DFT results

crystal; space group; functional; result
Tl2PbRh2O6; C2/m; DFT-r2SCAN; "average Bader volume per Tl atom 26.1 Å3; average Bader volume per Pb atom 15.3 Å3; average Bader volume per Rh atom 12.3 Å3; average Bader volume per O atom 12.5 Å3"
C8H10N6O2; P21/c; r²SCAN+rVV10; "average Bader volume per C atom 7.7 Å3; average Bader volume per H atom 5.4 Å3; average Bader volume per O atom 17.1 Å3; average Bader volume per N atom 13.6 Å3"
hexagonal TiTe (titanium(II) telluride); P6_3/mmc; DFT-r2SCAN; "average Bader volume per Ti atom 12.7 Å3; average Bader volume per Te atom 33.6 Å3"
tetragonal K4PoSe; P4/mmm; r²SCAN+rVV10; "average Bader volume per K atom 25.5 Å3; average Bader volume per Po atom 74.7 Å3; average Bader volume per Se atom 58.3 Å3"
monoclinic YPd4Sn intermetallic; C2/m; DFT-r2SCAN; "average Bader volume per Y atom 13.7 Å3; average Bader volume per Pd atom 18.7 Å3; average Bader volume per Sn atom 17.6 Å3"
trigonal MgNi2Ga2 intermetallic; P-3m1; DFT-r2SCAN; "average Bader volume per Mg atom 5.6 Å3; average Bader volume per Ni atom 16.4 Å3; average Bader volume per Ga atom 16.7 Å3"
orthorhombic YAu2Al5 intermetallic; Immm; DFT-r2SCAN; "average Bader volume per Y atom 16.6 Å3; average Bader volume per Au atom 35.5 Å3; average Bader volume per Al atom 12.1 Å3"
ScSn3; Cmcm; DFT-r2SCAN; "average Bader volume per Sc atom 13.1 Å3; average Bader volume per Sn atom 28.5 Å3"
trigonal silver cadmium rhodium chloride AgCdRhCl6; P-31c; DFT-r2SCAN; "average Bader volume per Ag atom 19.8 Å3; average Bader volume per Cd atom 16.1 Å3; average Bader volume per Rh atom 13.3 Å3; average Bader volume per Cl atom 26.4 Å3"
orthorhombic TiNbAl intermetallic; Pnma; DFT-r2SCAN; "average Bader volume per Ti atom 12.3 Å3; average Bader volume per Nb atom 20.9 Å3; average Bader volume per Al atom 17.5 Å3"
orthorhombic zirconium tin selenide ZrSn2Se4; Pbam; r²SCAN+rVV10; "average Bader volume per Zr atom 13.6 Å3; average Bader volume per Sn atom 27.3 Å3; average Bader volume per Se atom 32.7 Å3"
triclinic Ag3MnI6O18; P-1; DFT-r2SCAN; "average Bader volume per Ag atom 19.5 Å3; average Bader volume per Mn atom 8.1 Å3; average Bader volume per I atom 15.6 Å3; average Bader volume per O atom 14.2 Å3"